First-principles data

H|Ge2Si1|H at −2.5% strain with 6×10¹² electrons per cm²; our DFT code (LDA, rigid bands); Stark shift of the band gap: 68 meV; gate electrode voltage: 1.45 V; t_CET: 1.75 nm
ultrathin H–Ge1Si1Ge3–H layer compressed by 2.5% with 1.5×10¹³ added electrons per square centimeter; VASP (PBE, rigid bands); Stark shift of the band gap: -106 meV
Br|Si1Ge3Si1|Br at +2% strain with 15×10¹² electrons per cm²; Quantum ESPRESSO (PBE, charged gate); Stark shift of the band gap: -32 meV; gate electrode voltage: 1.02 V; t_CET: 1.61 nm
CH3|Ge4Si2|Br with 20×10¹² electrons per cm²; VASP (PBE, rigid bands); Stark shift of the band gap: 161 meV; t_CET: 1.73 nm